Calculated properties

DFT (r2SCAN) gives the (10-11) facet of AgF (silver fluoride) [P63/mmc] (terminated by half a plane of F over Ag) a Δz of surface F (positive away from the slab center) of -0.39 Å.
DFT (LDA) gives the (11-20) surface of Pb2Cd2SnSe5 [R-3m] (8.4 Å film) a surface electron affinity of 3.89 eV.
r²SCAN+rVV10 predicts that SbAs3 [R-3m] (remark: metallic, and in good metals electrons carry most of the heat) has a Pugh ratio (K/G) of 1.74, a speed of sound (longitudinal) of 3.43 km/s, a sound velocity vT (shear mode) of 1.96 km/s, a mean sound velocity vm of 2.17 km/s, a Debye temperature TD of 223 K and a κph,min of 0.48 W/mK.
DFT (r2SCAN) predicts that Sc4Ag3Al [R-3m] has a N_3d(EF) of Sc in states/(eV·Sc atom) of 0.97, a N_4d(EF) of Ag in states/(eV·Ag atom) of 0.077 and a N_3p(EF) of Al in states/(eV·Al atom) of 0.36.
DFT (r2SCAN) predicts that Cu2MgSnSe4 (copper magnesium tin selenide) [I-4] has a vib. free energy (50 K) of 27 meV/atom, a vib. free energy (100 K) of 22 meV/atom, a vib. free energy (200 K) of -1 meV/atom, a vib. free energy (298 K) of -35 meV/atom, a vib. free energy (600 K) of -182 meV/atom and a vib. free energy (1000 K) of -437 meV/atom.
DFT (r2SCAN) gives AgCuSe (copper silver selenide) [Pnma] a calculated energy band gap of 0.36 eV.
PBE0 predicts that a gallium–oxygen divacancy (VGa–VO) in β-gallium oxide (remark: v_Ga–v_O can rearrange into a lower defect; v_Ga can rearrange into a lower defect) has a complex binding energy (V_Ga[3-] + V_O[2+] ⇌ (V_Ga-V_O)[-], isolated defects minus complex) of 3.54 eV.
TASK predicts that Mn3Ir4Ga [Pmmm] (-2.4% biaxial strain in the (001) plane) has an electronic density of states near the Fermi level (within about 0.2 eV) of 0.601 states/eV per atom, a spin polarization near EF of 38.69 % and a largest on-site spin moment of 3.747 Bohr magnetons.
DFT-PBEsol predicts that MnFe6Ge6 [P6/mmm] has a softest optical mode frequency at q = 0 (negative if unstable) of 68.67 cm^-1.
r²SCAN+rVV10 gives C15H26O3S [P1] a B0 of 12 GPa.
r²SCAN+U+rVV10 predicts that CaCr2F12 [P-1] has a phonon cut-off frequency ν_max of 793 cm^-1 and a zone-center wavenumber νLO of the highest longitudinal mode of 793 cm^-1.
DFT (r2SCAN) gives Ra4SO3 [C2/m] a me* of 0.31 m_0.
HSE12 gives ordered Ga0.5Al1.5NP [P3m1] (-1.5% biaxial strain in the (11-20) plane) a calculated minimum direct band gap of 0.301 eV.
DFT (r2SCAN) predicts that CoSn2 in contact with c-BN(110) has an areal energy density of the interface of 3.43 J/m².
DFT (r2SCAN) gives Ni14RuIr [Amm2] an enthalpy of formation of 0.05 eV per atom.
PBEsol with the coupling to phonons gives YO [Fm-3m] an electronic heat capacity coefficient γel of 3.64 mJ/(mol K²).
DFT (r2SCAN) predicts that YAu3Al2 [Cmmm] has an absorptive part of the interband relative permittivity at 0.5 eV of 59, an absorptive part of the interband relative permittivity at 0.75 eV of 38, an absorptive part of the interband relative permittivity at 1 eV of 19, an absorptive part of the interband relative permittivity at 1.25 eV of 13, an absorptive part of the interband relative permittivity at 1.5 eV of 13 and an absorptive part of the interband relative permittivity at 2 eV of 14.
DFT (r2SCAN) predicts that molybdenum at the aluminum position (MoAl) in Sr2AlNbO6 (strontium aluminum niobate) [Fm-3m] (1 in 4) has a length of lattice vector a of 7.857 Å, an avg. dopant–NN distance (6 neighbors) of 2.013 Å and a change in average atomic volume of 2.704 %.
DD-r²SCANH with spin-orbit coupling gives IrS2 (iridium disulfide) [Pnma] (on the r2SCAN structure) a calculated energy band gap of 0.94 eV. Measurements on it find an optical gap of 0.9 eV (300 K, direct).
DFT (r2SCAN) predicts that CdHfGeO5 [C2/c] has a mean atomic volume of 13.2 Å^3/atom.
DFT (r2SCAN) predicts that Ba3TiSn2O9 [P-3m1] has a mean atomic volume of 13.6 Å^3/atom.
DFT (r2SCAN) predicts that La3BiO4Se3 [Amm2] has a position of the strongest Raman peak of 204 cm^-1, a strongest Raman peak area as % of total spectral area of 70, a scattering efficiency of the strongest Raman line of 140000 ×10⁻⁹ per cm per sr, a total Raman efficiency S_tot of 200000 ×10⁻⁹ per cm per sr and a mean optical dielectric constant of 7.77.
DFT (LDA) predicts that AlB2 (aluminum diboride) [P6/mmm] has an electronic density of states near the Fermi level (within about 0.4 eV) of 0.120 states/eV per atom.
DFT (r2SCAN) gives YAl2Ge2 [P-3m1] a shortest Al–Ge distance of 2.52 Å and a shortest Y–Ge distance of 3.00 Å.
DFT-PBEsol gives La4O5 [I4/m] an enthalpy of formation of -3.03 eV per atom.
DFT (r2SCAN) predicts that La3PdIn12 [P4/mmm] has an indium 5s occupation number per atom of 1.1, an occupied In 5s band center relative to the Fermi level of -5.15 eV, an indium 5p occupation number per atom of 1.8 and an occupied In 5p band center relative to the Fermi level of -2.87 eV.
DFT (r2SCAN) gives W5Al [P4/mmm] a mean atomic volume of 15.7 Å^3/atom.
r²SCAN+rVV10 gives cubic NaCl(100) grown on orthorhombic CoAsS(010) a work of separation W_sep of 0.465 J/m², a d_min (film–substrate) of 2.76 Å and an interfacial dipole of -0.807 eV.
r²SCAN+rVV10 gives MgSn4Te5 [R-3m] an absorptive part of the interband relative permittivity at 0.5 eV of 1.8, an absorptive part of the interband relative permittivity at 0.75 eV of 4.6, an absorptive part of the interband relative permittivity at 1 eV of 12, an absorptive part of the interband relative permittivity at 1.25 eV of 25, an absorptive part of the interband relative permittivity at 1.5 eV of 50 and an absorptive part of the interband relative permittivity at 2 eV of 48.
r²SCAN with HSE06 band edges predicts that fluorine at the selenium position (FSe) in CuBSeS [Cc] (in the growth that favours it most) has a formation energy (EF = Eg/2) of 2.19 eV.
DFT (r2SCAN) gives La2NiAuZn [P21/m] a lightness (L*) of 80, a CIELAB a* (+ red, − green) of -2, a CIE 1976 b* coordinate of 5 and a chroma in the CIE L*a*b* colour space of 5.
r²SCAN+U gives Ca3Mo2Si4O14 [C2/c] an energy above the hull (EAH) of 71 meV/atom and a theoretical density of 3.84 g/cm3.